SrCd₃O₄ (Pm-3m) | PBEsol | lowest optical phonon frequency at Γ (imaginary shown as negative): 93.91 cm⁻¹
AgSb₂Sn (P4mm) | PBEsol | lowest optical phonon frequency at Γ (imaginary shown as negative): 31.12 cm⁻¹
AgCuBi (I4mm), at the lattice parameters of AgCuIn | PBEsol (remark: doubtful: differences from other cells or methods may come from unequal k-meshes, smearings or other settings) | lowest optical phonon frequency at Γ (imaginary shown as negative): 98.99 cm⁻¹
CuTlI₄ (I-4) | PBEsol | lowest optical phonon frequency at Γ (imaginary shown as negative): 25.63 cm⁻¹
Rh₄CuAl₅ (P4/mmm) | PET-OMat-S (machine-learned potential) | lowest optical phonon frequency at Γ (imaginary shown as negative): 72.92 cm⁻¹
hexagonal MoTe₂, +4.5% shear deformation between [1-100] and [0001] | r2SCAN+rVV10 | lowest optical phonon frequency at Γ (imaginary shown as negative): 18.90 cm⁻¹
Cd2HgZnTe4 (P-4m2) | GAM | lowest optical phonon frequency at Γ (imaginary shown as negative): 16.83 cm⁻¹
TaW2Mo (Immm), at 16 GPa | HISS | lowest optical phonon frequency at Γ (imaginary shown as negative): 171.7 cm⁻¹
wurtzite InN, +1.5% shear deformation between [1-100] and [0001] | GFN1-xTB (tight binding) | lowest optical phonon frequency at Γ (imaginary shown as negative): 67.77 cm⁻¹
ordered Cd₀.₂₅Hg₀.₂₅Zn₀.₅Te (Cm) | PET-OMat-S (machine-learned potential) | lowest optical phonon frequency at Γ (imaginary shown as negative): 23.71 cm⁻¹
1T-HfS₂ | rev-vdW-DF2 | lowest optical phonon frequency at Γ (imaginary shown as negative): 148.1 cm⁻¹ | isotropic average of the lattice thermal conductivity tensor at 300 K: 11.72 W/m·K | phonon thermal conductivity κph in the plane normal to c at 300 K: 16.14 W/m·K | average κL at 300 K (isotopically pure): 11.81 W/m·K
Fe₃Al (Fm-3m), (001) plane strained biaxially by -1% | PBEsol | lowest optical phonon frequency at Γ (imaginary shown as negative): 216.7 cm⁻¹
Ca₄Ga₆O₁₃ (I-43m) | PBEsol | lowest optical phonon frequency at Γ (imaginary shown as negative): 50.24 cm⁻¹ | orientationally averaged electronic relative permittivity εr,∞: 3.102 | static refractive index n(0) averaged over directions: 1.761 | birefringence (ne − no): 0.000
ordered Mg₀.₂₅Hg₀.₂₅Zn₀.₅Se (P-4m2), (001) plane strained biaxially by -4.5% | PBEsol | lowest optical phonon frequency at Γ (imaginary shown as negative): 22.03 cm⁻¹
Gd₃GaO (Pm-3m) | PBEsol (remark: not the ground state) | lowest optical phonon frequency at Γ (imaginary shown as negative): 96.42 cm⁻¹
Ti2Co2Al (Immm) | PET-OMat-S (machine-learned potential) | lowest optical phonon frequency at Γ (imaginary shown as negative): 147.4 cm⁻¹
Sc₂Ti₃Ir (R-3m) | r2SCAN | lowest optical phonon frequency at Γ (imaginary shown as negative): 105.7 cm⁻¹
V₂AlC MAX phase (P6₃/mmc), [1-100] axis strained uniaxially by +3% | HSE06 | lowest optical phonon frequency at Γ (imaginary shown as negative): 114.4 cm⁻¹
Cd₂HgSe₃ (Cc), +1.5% equibiaxial strain in (001), other strain components zero | PBEsol | lowest optical phonon frequency at Γ (imaginary shown as negative): 27.22 cm⁻¹
FeV (Pm-3m), -2% biaxial strain in the (001) plane | LDA | lowest optical phonon frequency at Γ (imaginary shown as negative): 193.0 cm⁻¹
Y2In3Ga3N8 (P3m1) | r2SCAN | lowest optical phonon frequency at Γ (imaginary shown as negative): 29.78 cm⁻¹ | isotropic average of the lattice thermal conductivity tensor at 300 K: 23.57 W/m·K | phonon thermal conductivity κph in the plane normal to c at 300 K: 30.57 W/m·K | c-axis lattice thermal conductivity at 300 K: 9.554 W/m·K | average κL at 300 K (isotopically pure): 23.95 W/m·K
Cr₁₁Si₅ (Pm-3m) | PBEsol (remark: doubtful) | lowest optical phonon frequency at Γ (imaginary shown as negative): 121.5 cm⁻¹
ordered In₀.₂₅Ga₀.₂₅Al₀.₅P (P-42m), [001] axis strained uniaxially by +1.6% | PET-OMAD-S (machine-learned potential) | lowest optical phonon frequency at Γ (imaginary shown as negative): 68.07 cm⁻¹
defect chalcopyrite MnGa₂Se₄, -3.6% equibiaxial strain in (001), other strain components zero | PBEsol | lowest optical phonon frequency at Γ (imaginary shown as negative): 68.87 cm⁻¹